Within r2SCAN, orthorhombic V12Fe3Co [Pmmm, orthorhombic] is found to have an energy above hull of 10 meV/atom, a cohesive energy of 4.77 eV/atom, a states at Fermi level of 0.72 per eV per atom, an unenhanced Sommerfeld coefficient of 27.0 mJ/(mol K²) and a density of 7.00 g/cm³.
Within PET-OMAD-S (machine-learned potential), hexagonal Ba3Sr3As4P2 [P-62m, hexagonal] is found to have a lowest optical phonon at the zone centre (negative if imaginary) of 75.79 cm⁻¹, a mean linear thermal expansion coefficient at 300 K of 13.61 10⁻⁶/K, a mean Grüneisen parameter at 300 K of 1.258, a heat capacity at constant pressure at 300 K of 293.2 J/(mol K) and an entropy at 298.15 K of 490.1 J/(mol K).
Within r2SCAN, tetragonal PtGaSi [P4/nmm, tetragonal] is found to have an energy above hull of 0.0 meV/atom, a cohesive energy of 4.97 eV/atom, a states at Fermi level of 0.33 per eV per atom, an unenhanced Sommerfeld coefficient of 2.31 mJ/(mol K²), a density of 9.75 g/cm³ and a formation energy with spin-orbit coupling of -0.568 eV/atom.
trigonal Sr2(CN2)F2 [P-3m1, trigonal] was studied in r2SCAN, where its isochoric heat capacity (50 K) equals 27.3 J/(mol K), its isochoric heat capacity (100 K) equals 74.2 J/(mol K), its isochoric heat capacity (200 K) equals 120.4 J/(mol K), its isochoric heat capacity (298 K) equals 137.2 J/(mol K), its isochoric heat capacity (600 K) equals 156.8 J/(mol K) and its isochoric heat capacity (1000 K) equals 165.9 J/(mol K).